| Compound | Symmetry | System | Theory | Result |
|---|---|---|---|---|
| scandium iridium oxide Sc6IrO12 | R-3 | - | r2SCAN | energy separation to the next valence band of the same spin 0.06 eV |
| lanthanum molybdenum oxide La2Mo4O15 | P2_1/c | biaxial ε_∥ = -0.5%, (001) plane | MACE-MPA-0 (machine-learned potential) | mean atomic volume 15.3 Å³/atom |